Calculated properties

formula	symmetry	method	remark	result
Ba3CdHf4O12	I4/mmm	DFT-HSE06	-	magnetic moment per formula unit 0.00 μB
TbH3	P213	DFT-r2SCAN	4f moments left out	net magnetic moment 0.00 μB per formula unit
BiIrMo3O12	P21/c	DFT-r2SCAN	-	total magnetic moment per formula unit 0.00 μB
Mn2Ni2Au	P4/mbm	HISS	another spin order may be lower	magnetic moment 9.24 μB/formula unit
MgTiZnGa	Pmmm	DFT-r2SCAN	-	net moment per formula unit 0.00 μB
Cd2OTe	I-42d	DFT-HSE06	-	net moment per formula unit 0.00 μB
rocksalt CoO	Fm-3m	MS2	not the ground state	total spin moment per formula unit 2.66 μB
MgGe2O5	Cmcm	DFT-r2SCAN	-	total spin moment per formula unit 0.00 μB
WTe2	R-3m	r2SCAN+rVV10	-	net moment per formula unit 0.00 μB
Sr2Fe6O11	P1	r2SCAN+U	-	net moment per formula unit 0.00 μB
Y2Ir2C	Pmmm	r2SCAN+rVV10	-	total spin moment 0.00 μB per formula unit
TiVO4(NO3)	Imm2	r2SCAN+rVV10	-	total magnetization 0.00 μB per formula unit